[r2SCAN] CaMgAg4In2 (R-3m): ΔE_hull = 62 meV/atom, cohesive energy of the solid = 2.73 eV atom⁻¹, electronic density of states at the Fermi level N(EF) = 0.34 per eV per atom, Sommerfeld constant without mass enhancement = 6.40 mJ/(mol K²), volumetric mass density = 7.44 g/cm^3
[r2SCAN] Pd3Te2 (palladium telluride) (Ibam): ΔE_hull = 60 meV/atom, cohesive energy of the solid = 3.71 eV atom⁻¹, electronic density of states at the Fermi level N(EF) = 0.59 per eV per atom, Sommerfeld constant without mass enhancement = 6.95 mJ/(mol K²), volumetric mass density = 9.53 g/cm^3, formation energy E_f calculated with spin–orbit coupling (SOC) = -0.325 eV atom⁻¹; vs experiment: Pd3Te2 (Rh3Te2 type, Cmcm): density = 9.87 g/cm³ (X-ray density, X-ray diffraction)
[r2SCAN] Zr-Ir-Al compound Zr2IrAl3 (P63/mmc): ΔE_hull = 11 meV/atom, cohesive energy of the solid = 5.72 eV atom⁻¹, electronic density of states at the Fermi level N(EF) = 0.53 per eV per atom, Sommerfeld constant without mass enhancement = 7.44 mJ/(mol K²), volumetric mass density = 7.40 g/cm^3, formation energy E_f calculated with spin–orbit coupling (SOC) = -0.838 eV atom⁻¹
[r2SCAN] Zr4RhIr2 (R-3m): ΔE_hull = 70 meV/atom, cohesive energy of the solid = 6.86 eV atom⁻¹, electronic density of states at the Fermi level N(EF) = 0.71 per eV per atom, Sommerfeld constant without mass enhancement = 11.76 mJ/(mol K²), volumetric mass density = 10.33 g/cm^3, formation energy E_f calculated with spin–orbit coupling (SOC) = -0.801 eV atom⁻¹
[r2SCAN] Sc6OsTe2 (scandium osmium telluride) (P-62m): ΔE_hull = 0.0 meV/atom, cohesive energy of the solid = 4.88 eV atom⁻¹, electronic density of states at the Fermi level N(EF) = 0.85 per eV per atom, Sommerfeld constant without mass enhancement = 18.09 mJ/(mol K²), volumetric mass density = 5.94 g/cm^3, formation energy E_f calculated with spin–orbit coupling (SOC) = -0.777 eV atom⁻¹
[r2SCAN] Sr-Mg-Pt compound SrMg3Pt2 (C2/m): ΔE_hull = 37 meV/atom, cohesive energy of the solid = 3.78 eV atom⁻¹, electronic density of states at the Fermi level N(EF) = 0.38 per eV per atom, Sommerfeld constant without mass enhancement = 5.34 mJ/(mol K²), volumetric mass density = 7.04 g/cm^3, formation energy E_f calculated with spin–orbit coupling (SOC) = -0.701 eV atom⁻¹
[r2SCAN] Mg2MnCo5B2 (Pbam): ΔE_hull = 83 meV/atom, cohesive energy of the solid = 4.36 eV atom⁻¹, electronic density of states at the Fermi level N(EF) = 0.59 per eV per atom, Sommerfeld constant without mass enhancement = 14.0 mJ/(mol K²), volumetric mass density = 6.45 g/cm^3
[r2SCAN] Ta-Nb-Cr-Fe compound TaNbCrFe (F-43m): ΔE_hull = 110 meV/atom, cohesive energy of the solid = 5.57 eV atom⁻¹, electronic density of states at the Fermi level N(EF) = 0.39 per eV per atom, Sommerfeld constant without mass enhancement = 3.64 mJ/(mol K²), volumetric mass density = 11.02 g/cm^3, formation energy E_f calculated with spin–orbit coupling (SOC) = 0.058 eV atom⁻¹
[r2SCAN] HfZrBiP (P63mc): ΔE_hull = 0.0 meV/atom, cohesive energy of the solid = 5.45 eV atom⁻¹, electronic density of states at the Fermi level N(EF) = 0.24 per eV per atom, Sommerfeld constant without mass enhancement = 2.32 mJ/(mol K²), volumetric mass density = 9.78 g/cm^3, formation energy E_f calculated with spin–orbit coupling (SOC) = -1.011 eV atom⁻¹
[r2SCAN+rVV10] Th4BTe2Se (P2/m): ΔE_hull = 0.0 meV/atom, cohesive energy of the solid = 6.14 eV atom⁻¹, electronic density of states at the Fermi level N(EF) = 0.61 per eV per atom, Sommerfeld constant without mass enhancement = 11.60 mJ/(mol K²), volumetric mass density = 9.48 g/cm^3, formation energy E_f calculated with spin–orbit coupling (SOC) = -1.203 eV atom⁻¹
[r2SCAN] Mg-Zn-Ga compound Mg2Zn15Ga2 (R-3m): ΔE_hull = 39 meV/atom, cohesive energy of the solid = 1.66 eV atom⁻¹, electronic density of states at the Fermi level N(EF) = 0.25 per eV per atom, Sommerfeld constant without mass enhancement = 11.4 mJ/(mol K²), volumetric mass density = 6.58 g/cm^3
[r2SCAN+rVV10] In-Ga-Bi compound InGaBi (P21/m): ΔE_hull = 97 meV/atom, cohesive energy of the solid = 2.67 eV atom⁻¹, electronic density of states at the Fermi level N(EF) = 0.42 per eV per atom, Sommerfeld constant without mass enhancement = 2.97 mJ/(mol K²), volumetric mass density = 8.50 g/cm^3, formation energy E_f calculated with spin–orbit coupling (SOC) = 0.075 eV atom⁻¹
[r2SCAN] Nb-Mo-Cr compound Nb6Mo5Cr (Immm): ΔE_hull = 40 meV/atom, cohesive energy of the solid = 5.93 eV atom⁻¹, electronic density of states at the Fermi level N(EF) = 0.61 per eV per atom, Sommerfeld constant without mass enhancement = 17.4 mJ/(mol K²), volumetric mass density = 9.10 g/cm^3
[r2SCAN] Sc-Mg compound ScMg12 (I4/mmm): ΔE_hull = 56 meV/atom, cohesive energy of the solid = 1.84 eV atom⁻¹, electronic density of states at the Fermi level N(EF) = 0.42 per eV per atom, Sommerfeld constant without mass enhancement = 12.9 mJ/(mol K²), volumetric mass density = 1.86 g/cm^3
[r2SCAN] Y-Co-Al compound Y3Co3Al (Cmcm): ΔE_hull = 7 meV/atom, cohesive energy of the solid = 4.53 eV atom⁻¹, electronic density of states at the Fermi level N(EF) = 0.54 per eV per atom, Sommerfeld constant without mass enhancement = 8.96 mJ/(mol K²), volumetric mass density = 5.72 g/cm^3
[r2SCAN] V2W3Ru (I41/amd): ΔE_hull = 89 meV/atom, cohesive energy of the solid = 6.69 eV atom⁻¹, electronic density of states at the Fermi level N(EF) = 0.64 per eV per atom, Sommerfeld constant without mass enhancement = 9.00 mJ/(mol K²), volumetric mass density = 14.24 g/cm^3, formation energy E_f calculated with spin–orbit coupling (SOC) = -0.087 eV atom⁻¹
[r2SCAN] Ta-Rh-Pt compound Ta6Rh5Pt (Immm): ΔE_hull = 14 meV/atom, cohesive energy of the solid = 7.26 eV atom⁻¹, electronic density of states at the Fermi level N(EF) = 0.67 per eV per atom, Sommerfeld constant without mass enhancement = 19.0 mJ/(mol K²), volumetric mass density = 15.84 g/cm^3, formation energy E_f calculated with spin–orbit coupling (SOC) = -0.548 eV atom⁻¹
[r2SCAN] Hf4InN (hafnium indium nitride) (P2/m): ΔE_hull = 70 meV/atom, cohesive energy of the solid = 6.18 eV atom⁻¹, electronic density of states at the Fermi level N(EF) = 0.42 per eV per atom, Sommerfeld constant without mass enhancement = 5.88 mJ/(mol K²), volumetric mass density = 12.45 g/cm^3, formation energy E_f calculated with spin–orbit coupling (SOC) = -0.741 eV atom⁻¹
[r2SCAN+rVV10] K5OCl (C2/c): ΔE_hull = 71 meV/atom, cohesive energy of the solid = 2.36 eV atom⁻¹, electronic density of states at the Fermi level N(EF) = 0.30 per eV per atom, Sommerfeld constant without mass enhancement = 5.04 mJ/(mol K²), volumetric mass density = 1.52 g/cm^3
[r2SCAN] V-Pt-In compound V2Pt9In (P4/mmm): ΔE_hull = 2 meV/atom, cohesive energy of the solid = 5.75 eV atom⁻¹, electronic density of states at the Fermi level N(EF) = 0.58 per eV per atom, Sommerfeld constant without mass enhancement = 16.3 mJ/(mol K²), volumetric mass density = 17.9 g/cm^3, formation energy E_f calculated with spin–orbit coupling (SOC) = -0.490 eV atom⁻¹
[r2SCAN] TlSc3N2 (thallium scandium nitride) (P63/mmc): ΔE_hull = 1 meV/atom, cohesive energy of the solid = 5.55 eV atom⁻¹, electronic density of states at the Fermi level N(EF) = 0.31 per eV per atom, Sommerfeld constant without mass enhancement = 4.38 mJ/(mol K²), volumetric mass density = 6.68 g/cm^3, formation energy E_f calculated with spin–orbit coupling (SOC) = -1.608 eV atom⁻¹
[r2SCAN] Gd4PdCd (F-43m): ΔE_hull = 7 meV/atom, cohesive energy of the solid = 3.96 eV atom⁻¹, electronic density of states at the Fermi level N(EF) = 0.77 per eV per atom, Sommerfeld constant without mass enhancement = 10.92 mJ/(mol K²), volumetric mass density = 8.50 g/cm^3
[r2SCAN] Ca-Rh-Zn compound Ca3Rh2Zn3 (Pnma): ΔE_hull = 4 meV/atom, cohesive energy of the solid = 3.15 eV atom⁻¹, electronic density of states at the Fermi level N(EF) = 0.47 per eV per atom, Sommerfeld constant without mass enhancement = 8.88 mJ/(mol K²), volumetric mass density = 5.11 g/cm^3
[r2SCAN] Sr-Rh-Ga compound SrRhGa3 (P63/mmc): ΔE_hull = 120 meV/atom, cohesive energy of the solid = 3.69 eV atom⁻¹, electronic density of states at the Fermi level N(EF) = 0.58 per eV per atom, Sommerfeld constant without mass enhancement = 6.85 mJ/(mol K²), volumetric mass density = 6.65 g/cm^3